DFT results

PET-OMat-S (machine-learned potential) run on Fe6O [P-31m] finished: volume of the conventional unit cell = 97.40 Å³, number of atoms in the cell = 7
HSE06+D3 run on Cu2 Sc1 Te4 Y1 [P3m1] finished: unit cell volume = 206.6 Å³, number of atoms in the cell = 8
PBEsol run on Sb4 Se1 Te5 [Imm2] finished: volume of the conventional unit cell = 594.7 Å³, number of formula units Z = 2
vdW-DF-cx run on S1 Se2 Sr3 [Immm] finished: unit-cell volume (Z = 2) = 350.6 Å³
PET-OMat-S (machine-learned potential) run on Ti4NbW3Cu4 [I4mm] finished: volume of the unit cell = 360.5 Å³, number of atoms in the cell = 24
MACE-MPA-0+D3(BJ) (machine-learned potential) run on tetragonal ZrO2 finished: conventional cell volume (Z = 2) = 69.18 Å³
PBEsol run on Hf3 N1 Zr3 [R-3] finished: unit cell volume (hexagonal axes, Z = 6) = 817.7 Å³, volume per atom = 19.47 Å³
HSE06 run on Hg1 O24 Sr7 Zn16 [P2/m] finished: unit cell volume (Z = 1) = 593.8 Å³